DFT results

orthorhombic Co1 Ge8 Sc4 (Pmm2) was studied in r2SCAN, where its convex hull distance ΔE_hull equals 39 meV/atom, its cohesion energy equals 4.53 eV atom⁻¹, its electronic density of states at the Fermi level N(EF) equals 0.41 per eV per atom, its unrenormalised electronic heat capacity coefficient equals 12.6 mJ/(mol K²) and its volumetric mass density equals 5.90 g/cc.
Within r2SCAN, monoclinic Ag6 Ba2 Mg1 Zn1 (C2/m) is found to have a convex hull distance ΔE_hull of 97 meV/atom, a cohesion energy of 2.59 eV atom⁻¹, an electronic density of states at the Fermi level N(EF) of 0.50 per eV per atom, an unrenormalised electronic heat capacity coefficient of 11.8 mJ/(mol K²) and a volumetric mass density of 6.44 g/cc.
triclinic zinc disulfate (ZnS2O7) (P1̄) was studied in r2SCAN, where its vibrational entropy at 50 K equals 16 J/(mol K), its vibrational entropy at 100 K equals 52 J/(mol K), its vibrational entropy at 200 K equals 120 J/(mol K), its vibrational entropy at 298 K equals 177 J/(mol K), its vibrational entropy at 600 K equals 307 J/(mol K) and its vibrational entropy at 1000 K equals 421 J/(mol K).
monoclinic Ir2 Ni1 Se4 (C2/m) was studied in PBEsol+DMFT, where its electronic specific heat coefficient Cel/T equals 18.781 mJ/(mol K²).
Within PBEsol+DMFT at 600 K with a fixed double counting, monoclinic C3 Hf2 Ta2 (C2/m) is found to have a smaller of the magnetic-ion shares of the valence and conduction band edge states in DMFT, taken as 0 when no gap exists or a wide band sets it of 0.00 % and an electronic heat capacity coefficient by DMFT of 5.18 mJ/(mol K²).
Mg3BeP2N6 (P1) was studied in PBEsol, where its orientationally averaged electronic relative permittivity εr,∞ equals 4.379, its orientation-averaged linear thermal expansion coefficient αL(300 K) equals 4.811 ppm/K, its overall Grueneisen parameter (T = 300 K) equals 0.978, its Cp(300 K) equals 184.3 J/(mol K), its entropy at 298.15 K equals 135.8 J/(mol K) and its directionally averaged long-wavelength refractive index equals 2.093.
Within r2SCAN, rhombohedral Ti7 V6 (R3̄m) is found to have a convex hull distance ΔE_hull of 152 meV/atom, a cohesion energy of 4.54 eV atom⁻¹, an electronic density of states at the Fermi level N(EF) of 1.49 per eV per atom, an unrenormalised electronic heat capacity coefficient of 45.6 mJ/(mol K²) and a volumetric mass density of 5.27 g/cc.
Within r2SCAN, hexagonal Au6 Sn3 Sr2 (P6̄2m) is found to have a convex hull distance ΔE_hull of 58 meV/atom, a cohesion energy of 3.56 eV atom⁻¹, an electronic density of states at the Fermi level N(EF) of 0.41 per eV per atom, an unrenormalised electronic heat capacity coefficient of 10.6 mJ/(mol K²), a volumetric mass density of 10.44 g/cc and a DFT+SOC formation energy of -0.476 eV atom⁻¹.
Within r2SCAN, tetragonal Au4 Ca2 Ga3 Mn1 (P4̄m2) is found to have a convex hull distance ΔE_hull of 42 meV/atom, a cohesion energy of 3.53 eV atom⁻¹, an electronic density of states at the Fermi level N(EF) of 0.42 per eV per atom, an unrenormalised electronic heat capacity coefficient of 9.8 mJ/(mol K²), a volumetric mass density of 9.21 g/cc and a DFT+SOC formation energy of -0.586 eV atom⁻¹.
Within r2SCAN, TiV14Cr (Cmmm) is found to have a convex hull distance ΔE_hull of 29 meV/atom, a cohesion energy of 4.57 eV atom⁻¹, an electronic density of states at the Fermi level N(EF) of 1.38 per eV per atom, an unrenormalised electronic heat capacity coefficient of 52.0 mJ/(mol K²) and a volumetric mass density of 6.24 g/cc.
Within PBEsol+DMFT, orthorhombic Co2 Pb1 Zn1 (Immm) is found to have an electronic specific heat coefficient Cel/T of 20.416 mJ/(mol K²).
orthorhombic osmium tetrachloride (OsCl4) (Cmmm) was studied in r2SCAN+rVV10, where its vibrational entropy at 50 K equals 21.5 J/(mol K), its vibrational entropy at 100 K equals 55.5 J/(mol K), its vibrational entropy at 200 K equals 115.5 J/(mol K), its vibrational entropy at 298 K equals 159.0 J/(mol K), its vibrational entropy at 600 K equals 241.5 J/(mol K) and its vibrational entropy at 1000 K equals 304.5 J/(mol K).
Within r2SCAN, Os2B3 (P63/mmc) is found to have a frequency of the lowest Γ-point optical mode (negative values denote imaginary frequencies) of 93.21 cm⁻¹, an orientation-averaged linear thermal expansion coefficient αL(300 K) of 4.282 ppm/K, a basal-plane linear expansion coefficient α⊥ at 300 K of 5.023 ppm/K, a linear thermal expansion coefficient parallel to the c axis at 300 K of 2.800 ppm/K, an overall Grueneisen parameter (T = 300 K) of 1.553 and a Cp(300 K) of 84.60 J/(mol K).
Within r2SCAN, orthorhombic La1 Ni1 (Pnma) is found to have a convex hull distance ΔE_hull of 9 meV/atom, a cohesion energy of 4.55 eV atom⁻¹, an electronic density of states at the Fermi level N(EF) of 0.76 per eV per atom, an unrenormalised electronic heat capacity coefficient of 3.58 mJ/(mol K²) and a volumetric mass density of 7.28 g/cc. In experiments on La1 Ni1 (Cmcm), the Sommerfeld coefficient is 5 mJ/(mol K²).
Y4CS3 (Cmmm) was studied in r2SCAN, where its convex hull distance ΔE_hull equals 5 meV/atom, its cohesion energy equals 6.06 eV atom⁻¹, its electronic density of states at the Fermi level N(EF) equals 0.26 per eV per atom, its unrenormalised electronic heat capacity coefficient equals 4.96 mJ/(mol K²) and its volumetric mass density equals 4.78 g/cc.
Within PBEsol+DMFT, TiNiCo6 (I4/mmm) is found to have an electronic specific heat coefficient Cel/T of 76.352 mJ/(mol K²).